Calculated properties

We ran DFT (r2SCAN) on BiIrO4 in P2_1/c, monoclinic and found that its V/N is 12.7 Å3/atom.

We ran DFT (r2SCAN) on BaYCu2Ge2 in P-3m1, trigonal and found that its V/N is 22.2 Å3/atom.

When Y2InGa2P5 in I4mm, tetragonal is calculated with MACE-MPA-0 (machine-learned potential), the V/N is 20.5 Å3/atom.

When TiSn2S6 in C2/m, monoclinic is calculated with r2SCAN+D3(BJ), the V/N is 22.0 Å3/atom.